PbPdTe (lead palladium telluride) [#198] by PBEsol with the coupling to phonons → Sommerfeld constant γ 2.89 mJ/(mol K²)
calcium pernitride [#139] by PBEsol with the coupling to phonons → Sommerfeld constant γ 4.14 mJ/(mol K²)
intermetallic Th2Ag [#140] by PBEsol with the coupling to phonons → Sommerfeld constant γ 17.41 mJ/(mol K²)
intermetallic LaLuMg2 [#225] by PBEsol with the coupling to phonons → Sommerfeld constant γ 13.72 mJ/(mol K²)